Calculated properties

compound & space group & functional & result \\
\hline
tetragonal Na3Au2I & P4/mmm & r2SCAN & cell volume V (Z = 1) 150.2 Å³; volume per atom 25.04 Å³ \\
tetragonal SnMgO2 & P4mm & LDA & cell volume V (4 atoms) 67.47 Å³ \\
hexagonal GdCoSnH2 & P63/mmc & r2SCAN & cell volume V 134.5 Å³; number of formula units Z 2 \\
demicheleite-(Cl) (bismuth sulfochloride) & - & r2SCAN+rVV10 & cell volume V 308.6 Å³; number of formula units Z 4 \\
NaAsSe2 & Pbca & revTPSS & cell volume V (64 atoms) 1711 Å³ \\
rhombohedral Sc4Ni3Ga & R-3m & r2SCAN & cell volume V (hexagonal axes, 24 atoms) 392.6 Å³ \\
zinc-blende CuCl & F-43m & PBEsol & cell volume V 149.8 Å³; number of atoms in the cell 8 \\
trigonal Pt2In3 & P-3m1 & PW91 & cell volume V 104.3 Å³; number of formula units Z 1; volume per atom 20.87 Å³ \\
monoclinic TiRu2O6 & P21/c & r2SCAN & cell volume V 753.8 Å³; number of formula units Z 8 \\
tetragonal Ti2OI2 & I4/mmm & r2SCAN+rVV10 & cell volume V (Z = 2) 238.5 Å³ \\
Rb2ThBr4F2 & C2/m & r2SCAN+rVV10 & cell volume V 551.5 Å³; number of formula units Z 2 \\
SrGd2Al2O7 & I4/mmm & r2SCANh & cell volume V 269.5 Å³; number of atoms in the cell 24; volume per atom 11.23 Å³ \\
tetragonal MnPbAs & P4/nmm & r2SCAN & cell volume V (6 atoms) 141.0 Å³; volume per atom 23.50 Å³ \\
CaSnSe2 & P4/mmm & LDA & cell volume V (Z = 1) 101.1 Å³ \\
hexagonal dicalcium silicate & P63mc & r2SCAN & cell volume V (14 atoms) 192.5 Å³ \\
trigonal Al4Te2SeS & P3m1 & PET-MAD-S 1.6+D3(BJ) (machine-learned potential) & cell volume V 215.7 Å³; number of atoms in the cell 8; volume per atom 26.96 Å³ \\
hexagonal In4W6N9 & P-6m2 & r2SCAN+rVV10 & cell volume V (19 atoms) 236.2 Å³; volume per atom 12.43 Å³ \\
tetragonal CoRhZnTe & P-4m2 & r2SCAN & cell volume V 148.4 Å³; number of formula units Z 2 \\
orthorhombic Fe2B7 & Pbam & r2SCAN & cell volume V (Z = 8) 514.8 Å³ \\
LiSrF3 & R-3c & HSE06 & cell volume V (hexagonal axes, 30 atoms) 349.2 Å³; volume per atom 11.64 Å³ \\
orthorhombic RbMgAuSe2 & Cmme & r2SCAN & cell volume V (20 atoms) 571.4 Å³; volume per atom 28.57 Å³ \\
rhombohedral Ba2CuO2F & R-3m & HSE06 & cell volume V (hexagonal axes) 393.2 Å³; number of atoms in the cell 18 \\
hexagonal Pt6GeSi2 & P-6 & PBEsol & cell volume V (9 atoms) 131.7 Å³; volume per atom 14.63 Å³ \\
orthorhombic LuNiGe & Pnma & r2SCAN & cell volume V 199.1 Å³; number of formula units Z 4 \\